Simulation summary

Zn3Si2S3 in R3m by r2SCAN meta-GGA -> volume of the unit cell (hexagonal axes) 483.6 Å³, number of atoms in the cell 24
Al3Zr2 in Fdd2, no. 43 by r²SCAN+D3(BJ)+SOC -> unit-cell volume 733.1 Å³, number of atoms in the cell 40
AlAuV4Ge2 in P-6m2, no. 187 by DFT (PBEsol) -> unit cell volume 114.5 Å³, number of atoms in the cell 8
MoN (molybdenum mononitride) in P6_3mc, no. 186 by DFT (PBE) -> unit cell volume (Z = 2) 47.41 Å³
VTiNd2O6 in P2/c, no. 13 by r2SCAN meta-GGA -> unit cell volume (Z = 8) 962.4 Å³
Sn3As4 in C2/m by r²SCAN+rVV10 -> cell volume V (Z = 2) 357.4 Å³
Sn2Ag3Au3 in Pmm2, no. 25 by DFT (PBEsol) -> cell volume (Z = 1) 150.6 Å³
GeSi7 in R3m, no. 160 by GFN1-xTB (tight binding) -> unit cell volume (hexagonal axes) 533.7 Å³, number of formula units Z 3